Crystal  Space group  Theory  Real relative permittivity (n² − k²) at 633 nm  Imaginary permittivity ε″ at 633 nm
HfTa2Sn  P21/m  r²SCAN  2.2  20
Ag3Ga2In  Pmmn, no. 59  r²SCAN  -18  25
Bi2RhY  P4/nmm, no. 129  r2SCAN+rVV10  -5.9  13
MoTa8  I4/mmm, no. 139  r²SCAN  -1.7  11
Sr2GaBiAs  P21/m  r2SCAN+rVV10  5.9  6.5
NbPo2  R3m, no. 160  r2SCAN+rVV10  13  8.1
BSSe2Y4  I-4m2, no. 119  r²SCAN  2.7  7.1
Ga5Ir6Zn  Immm, no. 71  r²SCAN  3.3  17
Ag4LaMg2  I4/mmm, no. 139  r²SCAN  -12  18
Au3Sb2  R-3m, no. 166  r²SCAN  -33  25
C2Fe4GaZn  P-6m2, no. 187  r²SCAN  7.5  26
Tl2PtI5  Fmmm  r2SCAN+rVV10  7.1  3.0